First-principles data

Cl$_3$F (Cmc2$_1$), external pressure of 8 GPa | r2SCAN+D3(BJ) | lowest zone-center optical phonon frequency (negative if imaginary) -34.46 1/cm
B$_5$N$_2$P$_2$As (I$\bar{4}$m2), under uniaxial strain of -2% in the [001] direction | DFT-PBEsol | V/N 9.4 A^3/atom
C$_{16}$H$_{23}$N$_3$O$_6$ (P1) | r2SCAN+rVV10 | mean net atomic charge of C from Bader analysis 0.45 e | mean net atomic charge of H from Bader analysis 0.13 e | mean net atomic charge of O from Bader analysis -1.21 e | mean net atomic charge of N from Bader analysis -1.01 e
a-Si$_{0.59}$Al$_{0.26}$Mg$_{0.15}$O$_{1.72}$ | r2SCAN+rVV10 (remark: a learned potential made the glass) | density (d) 2.579 g/cm^3 | tensile modulus 85.622 GPa | average cation coordination 4.188 | mean bond length ⟨d⟩ 1.737 Å | per-atom formation energy -3.002 eV atom⁻¹
Y2Ni3GaGe4 (P-4m2) | DFT-r2SCAN | imaginary dielectric function ε$_2$ (interband only) at 0.5 eV 55 | imaginary dielectric function ε$_2$ (interband only) at 0.75 eV 26 | imaginary dielectric function ε$_2$ (interband only) at 1 eV 23 | imaginary dielectric function ε$_2$ (interband only) at 1.25 eV 17 | imaginary dielectric function ε$_2$ (interband only) at 1.5 eV 16 | imaginary dielectric function ε$_2$ (interband only) at 2 eV 18
LiCuMgF$_6$ (P4$_2$nm) | DFT-HSE06 | computed electronic band gap 4.10 eV
SrPt$_2$Al$_2$ (I4/mmm) | DFT-r2SCAN | bulk modulus B$_0$ 97 GPa
BeSnP2 (I-42d), Cr on Sn's site, in the growth that favours it most | r2SCAN with HSE06 band edges (remark: further charges may be stable) | formation energy in the 0 charge state with the Fermi level at the valence band maximum 1.51 eV | formation energy in the -1 charge state with the Fermi level at the valence band maximum 2.40 eV | formation energy in the -2 charge state with the Fermi level at the valence band maximum 4.09 eV
Nb$_3$SeTe$_8$ (C2/m) | rVV10 | lowest zone-center optical phonon frequency (negative if imaginary) -31.34 1/cm
As$_2$SeS$_2$ (P2$_1$/c), p-type conduction | HSE06+SOC | Seebeck coefficient at 300 K and a carrier concentration of 1e+18 cm⁻³ 568 μV K⁻¹ | Seebeck coefficient at 300 K and a carrier concentration of 1e+19 cm⁻³ 371 μV K⁻¹ | Seebeck coefficient at 300 K and a carrier concentration of 1e+20 cm⁻³ 185 μV K⁻¹ | Seebeck coefficient at 300 K and a carrier concentration of 1e+21 cm⁻³ 55 μV K⁻¹
B$_8$O (C2/m) | DFT-HSE06 | computed band gap including spin-orbit coupling 3.29 eV
zincblende zinc sulphide, Ag incorporated on the Zn sublattice next to Al incorporated on the Zn sublattice | DFT-HSE06 | trap level E$_t$ − E$_v$ (+1/0) 0.25 eV | trap depth E$_c$ − E$_t$ (+1/0) 3.13 eV